First-principles data

Rb12WO6 (R-3, rhombohedral); r2SCAN; magnetic moment: 0.00 μB per formula unit
VPt2Pd (P21/m); PBE; magnetic moment: 0.00 μB per formula unit
Zr2CdZn2 (P4/mbm); r2SCAN; magnetic moment: 0.00 μB per formula unit
Y2Ni3 (Cmce); r2SCAN; magnetic moment: 0.00 μB per formula unit
IrTeF7 (P21); r²SCAN+rVV10; magnetic moment: 0.00 μB per formula unit
Sr2IrO4 (I4/mmm, tetragonal); r2SCAN; magnetic moment: 0.9 μB per formula unit
Li3Ni3AgO8 (R-3m, rhombohedral); PBEsol (remark: another spin order may be lower); magnetic moment: 2.75 μB per formula unit
Ni2Ru3Rh6 (P-1, triclinic); r2SCAN; magnetic moment: 0.00 μB per formula unit
CoNiCu (P3m1); LDA (remark: other calculations of this phase find no net moment); magnetic moment: 2.07 μB per formula unit
Heusler Co2VGa; r2SCAN; magnetic moment: 2.0 μB per formula unit
cubic Laves phase GdIr2; PBE; magnetic moment: 7.0 μB per formula unit
Zn2CrAl3O8 (R-3m, rhombohedral); r2SCAN (remark: other calculations of this phase find no net moment); magnetic moment: 3.00 μB per formula unit
Re4CN (P-6m2); PBEsol; magnetic moment: 0.00 μB per formula unit
U3Pd2PtIn3 (P-6, hexagonal); PBEsol (remark: another spin order may be lower); magnetic moment: 6.79 μB per formula unit
Al2Ge3N4 (Cmc2_1, orthorhombic); r2SCAN; magnetic moment: 0.00 μB per formula unit
SrAgAl (Ima2, orthorhombic); r2SCAN; magnetic moment: 0.00 μB per formula unit